Calculated properties

monoclinic Cr$_2$CeCsO$_8$ (C2/m, #12) by r2SCAN+U => unit cell volume 484.8 Å³, number of atoms in the cell 24
cubic CdPd$_2$Sc (Fm-3m, #225) by r²SCAN => unit-cell volume 275.7 Å³, number of formula units Z 4
monoclinic ordered Sr$_{1.25}$Ca$_{0.75}$Si (Pm, #6) by r2SCAN+rVV10 => volume of the unit cell (12 atoms) 368.0 Å³
trigonal Ga$_3$As$_2$Sb (P3m1, #156) by PET-MAD-S 1.6 (machine-learned potential) => unit cell volume 297.7 Å³, number of formula units Z 2
BaP3 (C2/m) by r2SCAN+rVV10 => unit cell volume (Z = 4) 393.4 Å³, volume per atom 24.59 Å³
Hg2AuBi (F-43m) by r²SCAN => unit cell volume (Z = 4) 385.2 Å³
trigonal Cu$_2$Pt (P-3m1, #164) by EAM (force field) => volume of the conventional unit cell 37.33 Å³, number of atoms in the cell 3
monazite-type strontium selenate by SCAN => volume of the unit cell 344.6 Å³, number of atoms in the cell 24
cubic IrRuHfSc (F-43m, #216) by r²SCAN => unit-cell volume (16 atoms) 267.7 Å³
orthorhombic ordered Cs$_{0.5}$Na$_{0.5}$Cl (Cmcm, #63) by PET-MAD-S 1.6 (machine-learned potential) => cell volume 491.4 Å³, number of atoms in the cell 16
MnPSe3 (C2/m) by rev-vdW-DF2 => cell volume V 456.3 Å³, number of atoms in the cell 20, volume per atom 22.81 Å³
monoclinic tetrafluorosilane (C2/c, #15) by CHGNet 0.3.0+D3(BJ) (machine-learned potential) => conventional cell volume 298.3 Å³, number of atoms in the cell 20, volume per atom 14.91 Å³
Ga4N3P (Amm2) by PET-OMat-S (machine-learned potential) => conventional cell volume (Z = 2) 222.2 Å³
rhombohedral Zn$_2$Cu$_2$Pd (R-3m, #166) by PBEsol+SOC => unit cell volume (hexagonal axes) 191.5 Å³, number of atoms in the cell 15
trigonal Mo$_2$NbTi$_6$ (P-3m1, #164) by r²SCAN => conventional cell volume 150.5 Å³, number of atoms in the cell 9, volume per atom 16.72 Å³
orthorhombic Mn$_2$CaSrO$_5$ (Pmmm, #47) by PET-OMat-S (machine-learned potential) => cell volume 116.0 Å³, number of atoms in the cell 9